First-principles data

Cu3AsSe3S (space group R3m) by PET-MAD-S 1.6 (machine-learned potential) (remark: without LO-TO splitting) => maximum zone-center phonon frequency (no LO-TO splitting) 294 cm-1
Mg3Cd (space group Fm-3m), on the lattice of Mg3Nd by SOGGA => N(E) within ~0.2 eV of E_F 0.426 states/eV per atom, average Fermi velocity 12.43 10⁵ m/s
(N2)(AsF5) (space group P1) by r²SCAN+rVV10 => hole effective mass m_h* at 15° to the [10−1] axis 12 m0, hole effective mass m_h* at 19° to the [101] axis 44 m0
C7H6CuMo2N4O7 (space group P-1) by r²SCAN+rVV10 => largest magnetic moment from the spin density integrated over an atomic sphere 0.64 μB
ScZr2Ru3 (space group P-3m1) by r²SCAN => ρλ along the worst axis 16.3 ×10⁻¹⁶ Ω m²
Pt2SnBi (space group Pmmn) by r²SCAN => C11 160 GPa, C12 90.8 GPa, C13 116 GPa, C22 237 GPa, C23 89.2 GPa, C33 158 GPa
La2Ir2Ag (space group Immm) by r²SCAN => electric field gradient V_zz at La 9.55 ×10²¹ V/m², absolute value of the nuclear quadrupole coupling constant of lanthanum 47.6 MHz, highest pure quadrupole resonance frequency of lanthanum 10.0 MHz, electric field gradient V_zz at Ag 17.2 ×10²¹ V/m², asymmetry parameter of the electric field gradient at Ag 0.59
Li2O (space group Fm-3m), O(i) center, in the growth that favours it most by r²SCAN with HSE06 band edges => charge-state +1 formation energy (E_F at the VB maximum) 1.61 eV, charge-state 0 formation energy (E_F at the VB maximum) 2.50 eV, charge-state -1 formation energy (E_F at the VB maximum) 5.88 eV, charge-state -2 formation energy (E_F at the VB maximum) 9.69 eV